Calculated properties

Calculations on tetragonal Ag2InSr3 [P4/mmm, tetragonal] with r2SCAN meta-GGA yield an energy above hull of 48 meV/atom, a cohesive energy of 2.59 eV/atom, a states at Fermi level of 0.63 per eV per atom, an unenhanced Sommerfeld coefficient of 8.88 mJ/(mol K²) and a density of 5.33 g/cm³.
Calculations on rhombohedral RbSe2Tb [R-3m, rhombohedral] with r²SCAN+rVV10 yield a vibrational entropy (50 K) of 25.6 J/(mol K), a vibrational entropy (100 K) of 70.4 J/(mol K), a vibrational entropy (200 K) of 131.6 J/(mol K), a vibrational entropy (298 K) of 169.6 J/(mol K), a vibrational entropy (600 K) of 238.4 J/(mol K) and a vibrational entropy (1000 K) of 289.2 J/(mol K).
Calculations on monoclinic AlLaTe3 [C2/m, monoclinic] with r²SCAN+rVV10 yield an isochoric heat capacity (50 K) of 60.0 J/(mol K), an isochoric heat capacity (100 K) of 92.5 J/(mol K), an isochoric heat capacity (200 K) of 113.0 J/(mol K), an isochoric heat capacity (298 K) of 119.0 J/(mol K), an isochoric heat capacity (600 K) of 123.0 J/(mol K) and an isochoric heat capacity (1000 K) of 124.0 J/(mol K).
Calculations on SrLaMnO4 [Cmcm] with r²SCAN+U yield an energy above hull of 9 meV/atom, a states at Fermi level of 0.14 per eV per atom, an unenhanced Sommerfeld coefficient of 2.31 mJ/(mol K²) and a density of 6.07 g/cm³.
Calculations on rhombohedral NiO3Sc [R-3c, rhombohedral] with PBEsol+DMFT yield an electronic heat capacity coefficient γ of 14.145 mJ/(mol K²).
Calculations on Ir3Ni4 [I4/mmm] with PBEsol+DMFT yield an electronic heat capacity coefficient γ of 38.409 mJ/(mol K²).
With r2SCAN meta-GGA, we obtain for antiferroelectric orthorhombic lead hafnium oxide (PbHfO3) a vibrational entropy (50 K) of 20.5 J/(mol K), a vibrational entropy (100 K) of 51.0 J/(mol K), a vibrational entropy (200 K) of 103.0 J/(mol K), a vibrational entropy (298 K) of 142.0 J/(mol K), a vibrational entropy (600 K) of 220.5 J/(mol K) and a vibrational entropy (1000 K) of 282.5 J/(mol K).
Calculations on hexagonal Cu4Si2Zr3 [P-62m, hexagonal] with r2SCAN meta-GGA yield an isochoric heat capacity (50 K) of 44.1 J/(mol K), an isochoric heat capacity (100 K) of 122.4 J/(mol K), an isochoric heat capacity (200 K) of 186.3 J/(mol K), an isochoric heat capacity (298 K) of 205.2 J/(mol K), an isochoric heat capacity (600 K) of 219.6 J/(mol K) and an isochoric heat capacity (1000 K) of 222.3 J/(mol K).
Calculations on tetragonal cobalt disilicide (CoSi2) [I4/mcm, tetragonal] with PBEsol+DMFT yield an electronic heat capacity coefficient γ of 2.853 mJ/(mol K²). Experimentally, CoSi2 (Fm-3m) has a Sommerfeld coefficient of 3.69 mJ/(mol K²) (low-temperature specific heat).
Calculations on rhombohedral Ca2MgPt3 [R-3m, rhombohedral] with r2SCAN meta-GGA yield an energy above hull of 0.0 meV/atom, a cohesive energy of 4.79 eV/atom, a states at Fermi level of 0.35 per eV per atom, an unenhanced Sommerfeld coefficient of 4.98 mJ/(mol K²), a density of 9.99 g/cm³ and a formation energy with spin-orbit coupling of -0.940 eV/atom.
Calculations on Ba8IrPdPt2 [Cmmm] with r2SCAN meta-GGA yield an energy above hull of 18 meV/atom, a cohesive energy of 3.76 eV/atom, a states at Fermi level of 0.41 per eV per atom, an unenhanced Sommerfeld coefficient of 11.6 mJ/(mol K²), a density of 5.73 g/cm³ and a formation energy with spin-orbit coupling of -0.485 eV/atom.
Calculations on stibioclaudetite (AsO3Sb) [P2_1/c, monoclinic] with r²SCAN+rVV10 yield an isochoric heat capacity (50 K) of 24.5 J/(mol K), an isochoric heat capacity (100 K) of 48.5 J/(mol K), an isochoric heat capacity (200 K) of 79.5 J/(mol K), an isochoric heat capacity (298 K) of 97.0 J/(mol K), an isochoric heat capacity (600 K) of 116.0 J/(mol K) and an isochoric heat capacity (1000 K) of 121.5 J/(mol K).
With r2SCAN meta-GGA, we obtain for AlB2-type titanium diboride (TiB2) [P6/mmm, hexagonal] a specific heat at 300 K of 0.638 J/(g K) and an electrons part of heat capacity of 0.3 J/(mol K).
With r²SCAN+rVV10, we obtain for orthorhombic As3Ge3K [Pnma, orthorhombic] an isochoric heat capacity (50 K) of 58.8 J/(mol K), an isochoric heat capacity (100 K) of 114.1 J/(mol K), an isochoric heat capacity (200 K) of 154.0 J/(mol K), an isochoric heat capacity (298 K) of 164.5 J/(mol K), an isochoric heat capacity (600 K) of 172.2 J/(mol K) and an isochoric heat capacity (1000 K) of 173.6 J/(mol K).
Calculations on tetragonal IrRuW2 [I4/mmm, tetragonal] with PBEsol+DMFT yield an electronic heat capacity coefficient γ of 7.540 mJ/(mol K²).
With r2SCAN meta-GGA, we obtain for Mg15Cu [P-6m2] an energy above hull of 41 meV/atom, a cohesive energy of 1.82 eV/atom, a states at Fermi level of 0.36 per eV per atom, an unenhanced Sommerfeld coefficient of 13.4 mJ/(mol K²) and a density of 2.07 g/cm³.